Calculated properties

DFT-r2SCAN run on SnPd₂Ca in P6₃/mmc, hexagonal finished: volume = 20.7 Å³/atom
PET-MAD-S 1.6 (machine-learned potential) run on Ca4AsS2Cl in I4/mmm finished: volume = 24.4 Å³/atom